hexagonal BN, germanium incorporated on the boron sublattice
functional: r2SCAN+rVV10 with HSE06 band edges
remark: The perfect crystal gains by a distortion that a defect or a carrier set off in another calculation, so it is probably unstable at 0 K, and these numbers are for the undistorted form
ZPL energy for electron capture by the +1 charge state: 2.85 eV
reorganisation energy λ for electron capture by a centre of charge +1: 0.91 eV
mean phonon energy ħω for electron capture at q = +1: 88 meV
lower bound on the Huang–Rhys factor S for electron capture in charge state +1: 10.4
vertical emission energy for radiative electron capture by the +1 state: 1.94 eV

ilmenite-type LiNbO3 (R-3), Li on Nb's site
functional: r2SCAN with HSE06 band edges
remark: further charges may be stable
ZPL energy for electron capture by the 0 charge state: 3.27 eV
classical nonradiative multiphonon (NMP) barrier for electron capture in charge state 0: 0.02 eV